Calculated properties

crystal, space group, theory, mass density [g/cm³], energy relative to competing phases [meV per atom], measured
VO, Cmcm, r2SCAN+U, 5.55, 19, "VO (cubic, defect NaCl type, Fm-3m): density 5.76 g/cm³"